Calculations on the (101) surface of CaMgSi (Pnma) (ending in CaSi over Ca, from the bulk band edges) with DFT (r2SCAN) yield a surface electron affinity of 2.7 eV. With DFT (PBEsol), we obtain for the Cs3AgF4(100) surface (No. 71) (4.0 Å thick film) a surface electron affinity of 0.9 eV. Calculations on the C22H18CuLu2N2O18(01-1) surface (No. 2) (H (out of CH) termination above 3 H (out of CH4), C, CH (out of CH4), C (out of CH) and H, from the bulk band edges) with r2SCAN+rVV10 yield a surface electron affinity of 3.3 eV. Calculations on the (11-23) surface of BiCr3(BO3)4 (R32) (ending in O (out of BO) over half a plane of B, Bi, half a plane of O, O, O (out of 3 O), half a plane of Cr, BO, 2 O, half a plane of O and Cr, from the bulk band edges) with hybrid DFT (HSE06) yield a surface electron affinity of 2.2 eV. With r2SCAN+rVV10, we obtain for the Ge2SiS4(110) surface (No. 14) (GeS termination above S, from the bulk band edges) a surface electron affinity of 3.5 eV.